Within r²SCAN, Ca2SnSiTe6 (Pnma) is found to have a V/N of 36.6 A^3/atom.
The (10-11) surface of Ca3As2 (P-3m1) (ending in Ca over As) was studied in r2SCAN+rVV10, where its surface energy σ equals 0.67 J/m^2.
Ba2Cu2O5 (Pna2_1) was studied in r²SCAN (remark: signs depend on the cell's orientation), where its electro-optical coefficient r33 equals 5.98 pm/V, its electro-optical coefficient r23 equals 0.37 pm/V, its electro-optical coefficient r42 equals 0.25 pm/V, its electro-optical coefficient r51 equals -0.25 pm/V and its electro-optical coefficient r13 equals 0.10 pm/V.
CrTi(PO4)2 (P1) was studied in r2SCAN+U, where its second-order elastic constant C24 equals -8.4 GPa, its second-order elastic constant C25 equals 8.5 GPa, its second-order elastic constant C26 equals 16.1 GPa, its second-order elastic constant C34 equals -10.6 GPa, its second-order elastic constant C35 equals 17.0 GPa and its second-order elastic constant C36 equals 5.5 GPa.
Within r²SCAN, a Te_Se center in Y4AsSe3 (Pm-3m) (1/12 substitution) is found to have an electronic density of states near the Fermi level (within about 0.4 eV) of 0.434 states/eV per atom.
Within r2SCAN with HSE06 band edges, the SiO2/Be3Pt interface (remark: a learned potential made the glass; doubtful) is found to have a barrier height Φ_Bp of 5.108 eV.
Within r²SCAN, Ta2Co2Rh (P4/mbm) is found to have an absolute local spin moment on Co including SOC of 0.57 Bohr magnetons.
Ba2CdS3 (Pnma) (+5.4% shear, axes [100] and [001]) was studied in r²SCAN, where its strain energy E_s equals 6.511 meV per atom and its tangential stress equals 1.346 GPa.